compound, space group, case, theory, remark, result, experiment
CrNiSi, No. 62, -, r²SCAN, -, G 85 GPa; Young's modulus 216 GPa, -
Cu₂ZnCdGa₂S₆, No. 1, (001)-plane biaxial strain: +2.4%, GW (G0W0@PBE), -, calculated lowest direct band-gap energy E_dir 0.874 eV, -
Cu₂MgSiSe₂S₂, No. 5, -, r2SCANh, without LO-TO splitting, maximum zone-center phonon frequency (no LO-TO splitting) 497 1/cm, -
V₂OF₄, No. 15, -, r2SCAN+U, -, V-projected ⟨ωph⟩ 304 1/cm; O-projected ⟨ωph⟩ 390 1/cm; F-projected ⟨ωph⟩ 307 1/cm, -
MgAl₂Ge₂O₈, No. 2, -, HSE06, -, calculated VBM–CBM gap 5.6 eV, -
PtCu₄Zn₅, No. 123, -, r²SCAN, -, formation energy per atom -0.2 eV/atom, -
YRuB2, Pnma, -, the RPA on the bulk modulus (on r2SCAN's orbitals), -, B0 (RPA) 197 GPa, -
Cr₃Ge, No. 225, (111)-plane biaxial strain: -1%, TASK, -, net spin moment 0.6 Bohr magnetons per atom, -
ZrF₄, No. 15, -, r²SCAN, -, E_hull 6 meV per atom; cohesive energy (E_coh) 5.88 eV/atom; calculated density 4.53 g cm⁻³, "cohesive energy 5.85 eV per atom (heats of formation), density 4.6 g/cm³ (289 K)"
Ca₂PtSnO₆, No. 14, "missing oxygen atom, on the 4e position, fractional coordinates 0.14, 0.2, 0.45", DD-RSH-CAM, -, ε(2+/1+) − Ev 0.85 eV; Ec − ε(2+/1+) 2.86 eV; ε(1+/0) − Ev 1.93 eV; Ec − ε(1+/0) 1.78 eV; ε(0/1-) − Ev 3.21 eV; Ec − ε(0/1-) 0.50 eV, -
2H-SiC, No. 186, (112̄0)-plane biaxial strain: -0.75%, DD-r2SCANH, -, calculated lowest direct band-gap energy E_dir 5.355 eV, "unstrained SiC (cubic, F-43m): smallest direct gap 6.0 eV (300 K)"
ScRhSi, No. 62, -, r²SCAN, -, ω_max 402 1/cm; mean vibrational frequency 226 1/cm; Debye temperature θD from the average phonon frequency 434 K; largest phonon band gap 44 1/cm; vibrational zero-point energy 42.1 meV per atom; cv at 298 K 0.381 J/(g K), -